compound  space group  method  remark  result
ThP2N4  No. 5  r2SCAN  -  distance to the next valence band 0.75 eV
AuO  No. 14  r2SCAN  without LO-TO splitting  highest zone-center phonon 638 cm-1